DFT results

Crystal  Space group  System  Theory  max. principal optical refractive index extrapolated to zero photon energy  E$_{0}$ (Wemple-DiDomenico model) [eV]
orthorhombic CaBaGe  Pnma  -  r2SCAN with the gap of HSE06, with independent particles  3.76  1.7
3R-tungsten(IV) sulfide  R3m  gap: HSE06  r2SCAN with the gap of HSE06, with independent particles  3.54  4.2